{"formula": "MgTaRuRh", "sg": "F-43m", "xc": "PBEsol + SOC", "median phonon energy weighted by contribution to the resistivity at 77 K [meV]": 20}